Calculations on sodium plutonium zirconium sulfide (Na3Pu2ZrS6) (space group C2/m) with HSE06 hybrid DFT yield a calculated energy gap for one spin direction of 3.37 eV.
Calculations on Rb2NiRh3F12 (space group R-3m) with HSE06 hybrid DFT yield a calculated energy gap for one spin direction of 3.75 eV.
Calculations on Pa3UO8 (space group R-3m) with HSE06 hybrid DFT yield a calculated energy gap for one spin direction of 5.86 eV.
Calculations on francium plutonium sulfide (Fr2Pu3S6) (space group C2/m) with HSE06 hybrid DFT yield a calculated energy gap for one spin direction of 4.19 eV.
Calculations on Ag2Cu4F9 (space group C2/c) with HSE06 hybrid DFT yield a calculated energy gap for one spin direction of 3.49 eV.
With HSE06 hybrid DFT, we obtain for calcium nickel oxide (CaNi7O12) (space group Im-3) a calculated energy gap for one spin direction of 3.07 eV.
With HSE06 hybrid DFT, we obtain for rubidium cadmium neptunium oxide (Rb2CdNpO6) (space group Fm-3m) a calculated energy gap for one spin direction of 2.92 eV.
Calculations on Tl2PbV3F12 (space group C2/m) with HSE06 hybrid DFT yield a calculated energy gap for one spin direction of 3.59 eV.